According to HSE06, a La substitutional on Hg in ordered Hg0.5Zn0.5Te in P-4m2, tetragonal has a (0/1+) donor level above the valence band of 0.97 eV and a (0/1+) donor level below the conduction band of 0.00 eV. According to r2SCAN, the manganese nickel copper nitride MnNi2CuN in P4/mmm, tetragonal has a N_3d(EF) of Mn in states/(eV·Mn atom) of 0.14, a N_3d(EF) of Ni in states/(eV·Ni atom) of 0.60, a N_3d(EF) of Cu in states/(eV·Cu atom) of 0.054 and a N_2p(EF) of N in states/(eV·N atom) of 0.15. At the r2SCAN level, the strontium rhodium iridium boride SrRhIrB2 in I-4m2, tetragonal shows an unscreened Drude plasma frequency ħω_p of 1.93 eV, a minimum unscreened plasma energy over polarizations of 1.56 eV, a position of the lowest plasmon resonance of 14.30 eV, a fraction of incident sunlight absorbed by an opaque specimen of 57 %, a visible light transmission (VLT) through a 10 nm film of 40 % and a hyperbolic window width of 0.00 eV. At the PET-OMAD-S (machine-learned potential) level, the tungsten vanadium carbide WV3C4 in Amm2, orthorhombic (keeping the WSi3C4 lattice) shows a lowest Γ-point phonon frequency excluding acoustic modes (imaginary reported as negative) of 77.92 1/cm.